Simulation summary

- C₂HAgN₄O₂ [#14]: r2SCAN+rVV10 calculated band gap of the monolayer 1.86 eV
- PbS [#62]: DFT-HSE06 calculated band gap of the monolayer 2.36 eV